First-principles data

DFT-r2SCAN run on NiSi2 on top of Ge(111) finished: interface energy per unit area = 0.355 J/m^2
DFT (LDA) run on TaV5 in P-3m1, #164 (remark: doubtful: it includes the strain energy of another functional's geometry) finished: formation energy from the elements = 0.06 eV per atom
SevenNet-l3i5 (machine-learned potential) run on NiAu7 in Fm-3m, #225 finished: average volume per atom = 17.4 Å³ per atom
DFT-r2SCAN run on Ca2Ir3GaGe4 in P-4m2, #115 finished: reflectivity at 450 nm = 49 %, reflectivity at 550 nm = 47 %, reflectivity at 633 nm = 60 %, reflectivity at 650 nm = 62 %
r²SCAN with HSE06 band edges run on BaY2Si2O7F2 in P-1, #2, Si vacancy, site 2i at 0.27 0.93 0.22 (remark: further charges may be stable) finished: zero-phonon line for hole capture in charge state -4 = 3.52 eV, relaxation energy E_rel (hole capture, initial charge -4) = 1.06 eV, average phonon energy for hole capture in charge state -4 = 44 meV, lower-bound estimate of the Huang–Rhys parameter S for hole trapping in charge state -4 = 24.0, classical barrier for nonradiative hole capture in charge state -4 = 1.42 eV, emission peak energy for radiative hole capture in charge state -4 = 2.45 eV
DFT-HSE06 run on Al4TeS5 in Imm2, #44 finished: volumetric mass density = 2.639 g cm⁻³, average nearest-neighbor distance ⟨dNN⟩ = 2.281 angstrom, unit-cell parameter a = 6.773 angstrom, lattice constant b = 7.071 angstrom, c = 10.40 angstrom, mean bond length at the S site for 2-fold coordination = 2.274 angstrom
DFT-r2SCAN run on Sc4ZrN5 in Immm, #71, (011) surface, N-terminated, with Zr beneath and, on the other side, Sc-terminated, with N, Sc, N, Sc, N and Sc beneath finished: mean surface energy γ = 2.28 J/m^2, isotropic part of the mean tensile surface stress = 0.5 N/m
r²SCAN+rVV10 run on C2H4CuN8O2 in P-1, #2 finished: mean Cu Bader volume = 9.9 Å^3, mean C Bader volume = 6.6 Å^3, mean O Bader volume = 16.6 Å^3, mean N Bader volume = 12.1 Å^3, mean H Bader volume = 1.7 Å^3
r²SCAN+rVV10 run on BaGeS3 in P21/c, #14 finished: C11 = 47.5 GPa, C12 = 22.1 GPa, C13 = 21.7 GPa, C22 = 41.7 GPa, C23 = 28.6 GPa, C33 = 57.2 GPa
DFT-HSE06 run on Sr2La3PaN6 in C2/m, #12 finished: calculated band gap = 1.65 eV
DFT-r2SCAN run on IrPTe in Pbca, #61, at 300 K finished: third-order force as a percentage of the second-order force for classical thermal displacements = 10, four-phonon scattering as a percentage of all scattering of heat-carrying phonons = 5, Wigner coherence term as a percentage of total κL = 0.00
r²SCAN+rVV10 run on SnAsSe3 in P63mc finished: unscreened plasma energy of the conduction electrons = 2.65 eV, lowest of the three principal unscreened plasma energies = 2.55 eV, first (lowest) plasmon energy = 0.60 eV, optical transparency window width ΔE above the plasmon = 0.24 eV, solar absorptivity of the opaque material = 49 %, visible light transmission (VLT) through a 10 nm film = 18 %